First-principles data

When Yb2Zn(SO4)2(TeO3)2 (P-1) is calculated with DFT-r2SCAN, the Yb local moment is 0.94 μ_B.
We ran DFT-r2SCAN on GeHfZr (P-62m, #189) and found that its Fermi-level DOS projected onto Hf 5d orbitals (per eV per Hf atom) is 0.52, its Fermi-level DOS projected onto Zr 4d orbitals (per eV per Zr atom) is 0.59, its Fermi-level DOS projected onto Ge 4s orbitals (per eV per Ge atom) is 0.010 and its Fermi-level DOS projected onto Ge 4p orbitals (per eV per Ge atom) is 0.091.
When Lu2NiMnO6 (P21/c) (at 600 K) is calculated with r²SCAN+U, the frequency below which phonons contribute 50% of κ<sub>L</sub> is 57 1/cm and the frequency below which phonons contribute 90% of κ<sub>L</sub> is 229 1/cm.
When NbS<sub>6</sub>Ta<sub>3</sub> (P6<sub>3</sub>22, #182) is calculated with DFT-HSE06, the theoretical minimum direct band gap is 0.65 eV.
When half-Heusler BiPtSc(100) surface (outermost layer half a plane of Pt, subsurface ScBi) is calculated with DFT-r2SCAN, the directionally averaged tensile surface stress is 0.6 N/m.
When F on Ge's site in diamond-cubic Ge (Fd-3m) (in the growth that favours it most) is calculated with r²SCAN with HSE06 band edges (remark: further charges may be stable), the defect formation energy at the valence band maximum (q = +1) is 2.84 eV, the defect formation energy at the valence band maximum (q = 0) is 2.94 eV and the defect formation energy at the valence band maximum (q = -3) is 4.22 eV.
We ran r²SCAN+U on o-DyMnO<sub>3</sub> and found that its single-axis rms displacement u<sub>rms</sub> (Dy, 0 K) is 0.031 Å, its single-axis rms displacement u<sub>rms</sub> (Mn, 0 K) is 0.037 Å and its single-axis rms displacement u<sub>rms</sub> (O, 0 K) is 0.054 Å.
When H<sub>7</sub>LiMg<sub>2</sub>Ru(10-11) surface (P6<sub>3</sub>/mmc, #194) (outermost layer MgH<sub>3</sub> (out of LiMgH<sub>3</sub>), subsurface H (out of MgH<sub>2</sub>), Ru, MgH (out of MgH<sub>2</sub>) and LiMgH<sub>3</sub>, from the bulk band edges) is calculated with DFT-HSE06, the E<sub>vac</sub> − E<sub>VBM</sub> is 6.35 eV.
When CoPtSc<sub>2</sub> (P4/mmm, #123) is calculated with DFT-r2SCAN (remark: metallic, and in good metals electrons carry most of the heat), the B/G ratio is 2.07, the longitudinal speed of sound is 4.92 km/s, the shear sound velocity is 2.66 km/s, the Debye-averaged speed of sound is 2.97 km/s, the Debye temperature T<sub>D</sub> is 347 K and the κ<sub>ph</sub>,min is 0.87 W/m-K.
We ran DFT-r2SCAN on GeK<sub>4</sub>SiZn<sub>2</sub> (Amm2, #38) and found that its r²SCAN energy gap without spin-orbit interaction is 0.53 eV.
When Al<sub>4</sub>As<sub>3</sub>InSb<sub>2</sub> (Imm2, #44) is calculated with DFT-PBEsol (remark: without LO-TO splitting), the highest optical phonon frequency at Γ is 353 1/cm.
We ran r²SCAN+rVV10 on a trigonal ZrTe<sub>2</sub>(0001)/cubic Cs<sub>2</sub>SnCl<sub>6</sub>(110) junction and found that its shortest interatomic distance across the interface is 3.52 Å and its interfacial dipole is -0.00965 eV.